compound, space group, case, theory, remark, result
hexagonal Zn4V3, P6/mmm, -, PET-MAD-S 1.6 (machine-learned potential), -, lowest Γ-point phonon frequency excluding acoustic modes (imaginary reported as negative) 93.43 1/cm
trigonal NiPTe, P3m1, -, MS2, -, density of states within about 0.2 eV of the Fermi energy 0.355 states/eV per atom; ⟨v_F⟩ 7.967 10⁵ m/s
"PtS (001) with a CaO (100) overlayer, fit 2", -, -, r2SCAN+rVV10, -, separation work 0.388 J m-2; closest atomic contact across the interface 3.13 Å; interface dipole potential step ΔV -0.940 eV
trigonal LaPbTlBr6, P-31c, -, r2SCAN+rVV10, -, nearest-neighbour La–Br distance 2.95 Å; nearest-neighbour Pb–Br distance 3.02 Å; nearest-neighbour Tl–Br distance 3.28 Å
orthorhombic Co3Fe5, Immm, -, r2SCAN + spin-orbit coupling, -, spin-only magnetisation 2.48 T
hexagonal In3Co2Hf3, P-62m, -, r2SCAN, -, reflectance at 450 nm 53 %; reflectance at 550 nm 57 %; reflectance at 633 nm 57 %; reflectance at 650 nm 57 %
MoW6Al, P4/mmm, -, MACE-MPA-0 (machine-learned potential), -, mean atomic volume 15.9 Å3/atom
orthorhombic MnGe2O6 (010) surface, Pnnm, -, r2SCAN, -, surface energy γ 1.26 J m-2
Mg5AgIn, P4/mmm, -, r2SCAN, -, bulk modulus K 46 GPa
tetragonal AgCu2Ga, P4/mmm, on the lattice of AuCu2Ag, r2SCAN, -, bulk modulus K 98 GPa
rhombohedral TlAcSe2O6, R-3, -, r2SCAN, -, energy offset between the first and second valence bands 0.32 eV
tetragonal InNi4Sr2Sb3, P-4m2, -, r2SCAN, -, (ρλ)_max (worst transport axis) 20.4 ×10⁻¹⁶ Ω m²
Mg2TiO4, P4122, "interstitial Ti, in the growth that favours it most", r2SCAN with HSE06 band edges, -, ΔE_f(q = +4) with the Fermi energy at the VBM -12.70 eV; ΔE_f(q = +3) with the Fermi energy at the VBM -9.27 eV
orthorhombic Zn5Pt6Sc, Cmmm, -, r2SCAN, -, unscreened intraband plasma energy 5.67 eV; minimum unscreened plasma energy over polarizations 4.53 eV; lowest plasmon energy ħω_pl 12.66 eV; LSPR quality factor −ε′/ε″ (λ = 633 nm) 0.00; percentage of solar radiation absorbed by an opaque slab 39 %; daylight transmission at 10 nm thickness 25 %
trigonal OsMnKO6, P312, -, r2SCAN, -, magnetic moment per atom 0.00 μB/atom
orthorhombic Al2Ba3P4, Pnma, -, r2SCAN, -, ΔE_f -1.19 eV atom⁻¹
orthorhombic MoTaS3Te, Imm2, "neutral Mo-on-Te antisite (MoTe), 24-atom cell", HISS, "doubtful: the cell, or its vacuum, may be too small for this result", density of states within about 0.4 eV of the Fermi energy 0.140 states/eV per atom
C44H32, P-1, -, r2SCAN+rVV10 shifted to the HSE06 gap, -, calculated E_onset − E_g 0.02 eV; α_dir(589 nm) 13 per μm; ideal solar cell efficiency for a 0.5 μm thick absorber with direct absorption only 30.8 %
I4/mmm TiH2(101) on Fm-3m YSb(100), -, -, r2SCAN+rVV10, -, separation work 1.09 J m-2; closest atomic contact across the interface 2.22 Å; contact potential difference 0.20 eV
monoclinic Sn3GeSe4, P2/c, -, MACE-MPA-0 (machine-learned potential), -, lowest Γ-point phonon frequency excluding acoustic modes (imaginary reported as negative) -49.38 1/cm
rhombohedral SnMnNa2Br6, R3, -, HSE06, -, lowest Γ-point phonon frequency excluding acoustic modes (imaginary reported as negative) 48.76 1/cm
Sr6ZrO8, Fm-3m, at 2 GPa, PBEsol, without LO-TO splitting, ω_max(Γ) 569 1/cm
rhombohedral InMg2SbO6, R3, electrons as charge carriers, r2SCAN + spin-orbit coupling, -, maximum S²σ/τ at 300 K 2.4 ×10¹⁰ W/(m K² s); maximum S²σ/τ at 600 K 6.5 ×10¹⁰ W/(m K² s); maximum S²σ/τ at 900 K 12 ×10¹⁰ W/(m K² s)
CaRh2IrGa4, R-3m, -, r2SCAN, -, mean atomic volume 16.9 Å3/atom